DFT results

Pd2Sn3 (P63/mmc) by AM05 -> calculated band-gap energy 0.00 eV
Zr2PtSi2 (C2/m) by HSE06 -> calculated band-gap energy 0.00 eV
Yb2SbI (R-3m) by HSE06 -> calculated band-gap energy 0.86 eV
Ba4SrAg5 (P4/mmm) by r2SCAN -> calculated band-gap energy 0.00 eV